Within r2SCAN, from the optical spectrum, cubic Sn$_{5}$Sr$_{3}$O$_{12}$ (Ia-3d) is found to have a plasma energy of the free electrons of 1.31 eV.
Within r2SCAN, from the optical spectrum, YSnSe3 (Imm2) is found to have a plasma energy of the free electrons of 2.27 eV.